Computed values

[HSE06 + spin-orbit coupling] tetragonal Sc₂SrBa₂O₆ in I4/mmm, n-type carriers: Seebeck coefficient (1e+18 cm⁻³ doping, 600 K) = -620 uV/K, Seebeck coefficient (1e+19 cm⁻³ doping, 600 K) = -422 uV/K, Seebeck coefficient (1e+20 cm⁻³ doping, 600 K) = -224 uV/K, Seebeck coefficient (1e+21 cm⁻³ doping, 600 K) = -51 uV/K
[DFT (r2SCAN)] trigonal Cr₃Mo₂V₄ in P3̄m1: magnetic moment per atom = 0.05 μ_B/atom
[r²SCAN+U] monoclinic In₂Cu₃LuO₆ in C2/m: bulk modulus = 136 GPa
[r²SCAN+U] triclinic FeLa₂GeO₆ in P1̄: modulus of rigidity = 60.2 GPa, E-modulus = 161 GPa, Poisson coefficient = 0.34, mass density = 6.89 g/cm^3, K = 162 GPa, universal anisotropy factor AU = 0.26